Calculated properties

magnesium zirconium oxide MgZrO₃ (Cm) by PBE -> unit cell volume 370.4 Å³, number of atoms in the cell 30
alpha-Ti (P63/mmc) by HSE03 -> unit cell volume 34.42 Å³, number of atoms in the cell 2
CsPSeS₂ (Immm) by r2SCAN+rVV10 -> unit cell volume (Z = 4) 602.4 Å³
lutetium scandium gold oxide LuScAu₂O₆ (P2/m) by r2SCAN+SOC -> unit cell volume (Z = 1) 134.1 Å³